Computed values

With r²SCAN, we obtain for monoclinic Ni3Pt8Cu [C2/m] a total magnetic moment of 5.19 μB per formula unit.
With HSE06, we obtain for orthorhombic SrSnO3 [Pnma] a net moment of 0.00 μB/formula unit.
Calculations on orthorhombic SrAl2GeO6 [Cmcm] with r²SCAN yield a net moment of 0.00 μB/formula unit.
With PBEsol, we obtain for rhombohedral BiNbS2 [R3m] a net moment per formula unit of 0.00 μB.
With r2SCAN+rVV10, we obtain for trigonal Tl3LuV2O8 [P-3m1] a total spin moment of 0.00 μB/formula unit.
Calculations on monoclinic Ge3Sb4 [P21/m] with r2SCAN+rVV10 yield a magnetic moment of 0.00 μB/formula unit.
Calculations on triclinic EuGeS3 [P-1] with r2SCAN+rVV10 yield a total magnetic moment of 7.0 μB/formula unit.
With vdW-DF-cx, we obtain for orthorhombic TiFeCoNi [Pmm2] (remark: another spin order may be lower) a magnetic moment of 3.27 μB/formula unit.
With r²SCAN, we obtain for orthorhombic Sc2Ni2In [Cmmm] a total magnetic moment per formula unit of 0.00 μ_B.
With r²SCAN, we obtain for Er2CrFe2Ge5 [Ibam] (remark: 4f moments left out) a total spin moment per formula unit of 0.00 μB.
Calculations on trigonal GdTiTaO6 [P312] with r²SCAN yield a net moment of 7.00 μB/formula unit.
Calculations on monoclinic CsHgBeF6 [C2] with r²SCAN yield a magnetic moment of 0.00 μB/formula unit.